First-principles data

crystal & symmetry & functional & remark & result \\
\hline
IrSrZn2 & No. 166 & SevenNet-0 (machine-learned potential) & - & volume of the unit cell (hexagonal axes, Z = 3) 252.2 Å³ \\
antiperovskite GeOSr3 & No. 62 & HSE06 & - & volume of the unit cell 516.4 Å³; number of atoms in the cell 20; volume per atom 25.82 Å³ \\
delafossite CuLaO2 & No. 166 & PBE+D3(BJ) & - & volume of the unit cell (hexagonal axes, 12 atoms) 219.1 Å³ \\
BH10Li4N3 & No. 199 & r²SCAN & - & volume of the unit cell (144 atoms) 1148 Å³ \\
Ag2FeSe4Sn & No. 31 & r²SCAN+rVV10 & - & volume of the unit cell (Z = 2) 413.6 Å³ \\
Br6Cs2CuIn & No. 225 & r²SCAN+rVV10 & - & volume of the unit cell 1226 Å³; number of atoms in the cell 40; volume per atom 30.64 Å³ \\
La2S9ScY3 & No. 156 & SevenNet-0+D3(BJ) (machine-learned potential) & - & volume of the unit cell (15 atoms) 346.4 Å³ \\
Cl4KTl & No. 88 & r²SCAN+rVV10 & - & volume of the unit cell 706.8 Å³; number of formula units Z 4 \\
BaCuZn2 & No. 63 & MS1 & - & volume of the unit cell 361.4 Å³; number of formula units Z 4 \\
Hf2OSe & No. 194 & SevenNet-0 (machine-learned potential) & doubtful: it relaxed to a cell whose proportions differ from the given one's by over 8% & volume of the unit cell 120.6 Å³; number of atoms in the cell 8 \\
BaFS2Sb & No. 4 & r²SCAN+rVV10 & - & volume of the unit cell (Z = 4) 510.2 Å³ \\
BiPt2SbSe2 & No. 6 & PBEsol & - & volume of the unit cell (Z = 1) 136.1 Å³ \\
O8SnTi2Zr & No. 82 & rigid-ion Morse (force field) & - & volume of the unit cell 265.8 Å³; number of formula units Z 2; volume per atom 11.08 Å³ \\
S3Y2 & No. 12 & r²SCAN & - & volume of the unit cell 512.4 Å³; number of atoms in the cell 20 \\
Co2Fe3 & No. 15 & PBEsol & - & volume of the unit cell (20 atoms) 196.7 Å³ \\
NbPtCu4 & F-43m & MACE-MPA-0 (machine-learned potential) & - & volume of the unit cell 313.1 Å³; number of formula units Z 4 \\
Cs2N2SZn3 & No. 9 & r²SCAN & - & volume of the unit cell (Z = 4) 803.2 Å³ \\
AlInO3 & No. 12 & MACE-MPA-0 (machine-learned potential) & - & volume of the unit cell (20 atoms) 243.7 Å³; volume per atom 12.18 Å³ \\
PdS & No. 225 & PBE & - & volume of the unit cell 129.0 Å³; number of atoms in the cell 8 \\
LiNaRaSe4Sn & No. 82 & mBEEF & - & volume of the unit cell (Z = 2) 474.6 Å³ \\
BiCuO2PbSe & No. 129 & r²SCAN+rVV10 & - & volume of the unit cell 215.6 Å³; number of atoms in the cell 12; volume per atom 17.97 Å³ \\
Lu2MoO6 & No. 15 & r²SCAN & - & volume of the unit cell (Z = 8) 877.0 Å³ \\
In3Ru & No. 136 & HSEsol & - & volume of the unit cell (Z = 4) 346.7 Å³; volume per atom 21.67 Å³ \\
Co2GaW & No. 123 & PBEsol & - & volume of the unit cell 48.15 Å³; number of atoms in the cell 4 \\